{"formula": "MnRu4Ir", "sg": "Pm, no. 6", "xc": "PBEsol+DMFT", "γ [mJ/(mol K²)]": 32.094}
{"formula": "L10 VPt", "case": "(100)-plane biaxial strain: +4.5%", "xc": "PBEsol+DMFT", "γ [mJ/(mol K²)]": 5.680}
{"formula": "La2Cu2O5", "sg": "C2/m, no. 12", "xc": "PBEsol+DMFT", "remark": "doubtful: the run may have ended in a false, metastable or unconverged electronic or spin state", "γ [mJ/(mol K²)]": 18.684}
{"formula": "YFe2", "sg": "Fd-3m, no. 227", "xc": "PBEsol+DMFT", "γ [mJ/(mol K²)]": 43.02}